Simulation summary

Formula & Symmetry & System & Functional & Remark & Result \\
\hline
ZnInAl2AsSe4 & P1, #1 & - & HSE06 & - & theoretical band gap Eg 2.66 eV \\
Sc3Au4Zn2 & Amm2, #38 & - & r2SCAN & - & nearest-neighbour Au–Zn distance 2.61 angstrom; smallest gold–gold separation d_min 2.84 angstrom; nearest-neighbour Sc–Au distance 2.85 angstrom \\
Ni5RhZn6 & Cmmm, #65 & - & r2SCAN & - & plasma energy 4.97 eV; RMS Fermi velocity 5.50 ×10⁵ m/s; ρ0λ product 12.5 ×10⁻¹⁶ Ω m²; minimum plasma frequency 4.88 eV; ωp,max 5.03 eV; resistivity scaling figure of merit ρλ for the best axis 11.5 ×10⁻¹⁶ Ω m² \\
Fe8Co2Si & C2/m, #12 & - & r2SCAN & - & magnetization M 2.21 μB per atom \\
YCu10Zn2 & Fmmm, #69 & - & r2SCAN & - & ħω_p (intraband, unscreened) 5.40 eV; lowest unscreened intraband plasma energy over electric-field directions 4.59 eV; lowest plasmon energy 12.25 eV; −Re(ε)/Im(ε) at a wavelength of 633 nm 1.3; opaque-surface solar absorptance α_sol 25 %; visible transmittance T_vis at a film thickness of 10 nm 32 % \\
Li6Bi2O7 & P2_1/c, #14 & - & HSE06 & - & theoretical Eg (with SOC) 0.00 eV \\
Mo2Pd3Pt2 & C2/m, #12 & - & r2SCAN & - & Mo-site Vzz 1.97 ×10²¹ V/m²; Mo quadrupolar coupling constant CQ (absolute value) 1.05 MHz; max. NQR freq. (Mo) 0.315 MHz \\
Li2ZrGeSe4 & P2/m, #10 & - & r2SCAN + SOC & - & hole-band spin splitting 0.00 meV; coefficient α of the SOC-induced valence-band spin splitting 0.00 eV Å; SOC-induced conduction-band spin splitting 0.00 meV; spin-splitting coefficient α for conduction electrons 0.00 eV Å \\
ZnGa2Se4 & P-42m, #111 & Zn_Ga, in the growth that favours it most & r2SCAN with HSE06 band edges & further charges may be stable & defect formation energy at mid-gap 0.31 eV \\
BaRhIn3Sn & Pmma, #51 & - & Eliashberg theory (on r2SCAN's linear response, with PBEsol's spin-orbit correction) & - & Sommerfeld constant from r2SCAN with any spin-orbit coupling correction included 5.83 mJ/(mol K²); anisotropic Eliashberg Tc with the r2SCAN functional (incl. SOC correction, if any) 0.0 K; electron-phonon mass enhancement parameter λ at the r2SCAN level, after any spin-orbit coupling correction 0.32; r2SCAN-based isotropic Migdal–Eliashberg critical temperature corrected for spin-orbit interaction where applicable 0.0 K; λ × mean-squared phonon energy 41.8 meV²; ω_log (r2SCAN, with any SOC correction) 8.9 meV \\
Ta2CoAl3 & R-3m & - & r2SCAN & - & largest atomic magnetic moment 1.16 μ_B; magnetization 0.00 T; magnitude of the spin polarization at the Fermi level 0.00 %; energy by which FM order is favored over the best competing order -48 meV per magnetic atom \\
C49-TiSi2/silicon (110) interface, with segregated Ge & - & - & r2SCAN & - & interface energy 1.38 J/m^2 \\
La3AuZn2 & P4/mmm & - & r2SCAN & - & electronic density of states at the Fermi level N(EF) 0.80 per eV per atom \\
Mg5Ga6 & Cmmm, #65 & - & r2SCAN & - & heat of formation -0.14 eV atom⁻¹ \\
Rb2ScO6Cl & Fm-3m, #225 & - & SCAN+rVV10 & - & volume 11.8 A^3/atom \\
Pb2MnSbO8 & C2/m, #12 & - & r2SCAN & - & volume 12.5 A^3/atom \\
MnAlTe & F-43m & on the lattice of MnRhTe & MACE-MPA-0 (machine-learned potential) & - & lowest zone-center optical phonon frequency (negative if imaginary) 100.1 cm⁻¹ \\
HgTl2Cl2 & I4/mmm, #139 & - & PBEsol & - & mean clamped-ion dielectric constant 4.649; isotropically averaged refractive index n(λ → ∞) 2.156 \\
Ca2Ag3Zn4Al & P-4m2, #115 & - & r2SCAN & - & worst-axis ρ0λ 22.1 ×10⁻¹⁶ Ω m² \\
Y2Mn3Sb3O14 & C2/m, #12 & - & r2SCAN+U & - & effective mass of holes at 3° to the c-axis 2.3 m0; hole effective mass at 3 degrees from the direction perpendicular to the bc plane 4.8 m0; b-axis hole effective mass 7.0 m0 \\
Hg5TeSe4 & P3m1, #156 & - & r2SCAN+rVV10 & - & volume 30.1 A^3/atom \\
BaCoO2H & P4/mmm, #123 & - & AM05 & - & density of states within about 0.2 eV of the Fermi energy 0.621 states/eV per atom; spin polarisation near the Fermi level -62.60 %; isotropic shear modulus μ (Hill approximation) 80.06 GPa; Hill-averaged Young's modulus 199.5 GPa; elastic constant C11 223.5 GPa; elastic constant C12 109.7 GPa \\
double perovskite Cs2AgAuCl6 & I4/mmm, #139 & - & PBEsol & without LO-TO splitting & maximum zone-center phonon frequency (no LO-TO splitting) 323 cm⁻¹ \\
KPd2Sb2 & C2/m, #12 & - & r2SCAN+rVV10 & - & CIE 1976 lightness 77; CIE 1976 a* coordinate -4; CIELAB b* 8; chroma in the CIE L*a*b* colour space 9 \\